{"compound": "ZrV2C2", "space_group": "Immm", "method": "r2SCAN", "unit cell volume (10 atoms) [Å³]": 123.2}
{"compound": "cubic LaCoO3", "method": "PBE", "unit cell volume (5 atoms) [Å³]": 56.39, "volume per atom [Å³]": 11.28}
{"compound": "rhombohedral ordered Hf0.5Ti0.5N", "space_group": "R-3m, rhombohedral", "method": "r2SCAN", "unit cell volume (hexagonal axes, 12 atoms) [Å³]": 127.3}
{"compound": "Co2Ni3Cu", "space_group": "P-3m1", "method": "MACE-MPA-0 (machine-learned potential)", "unit cell volume [Å³]": 133.5, "number of atoms in the cell": 12}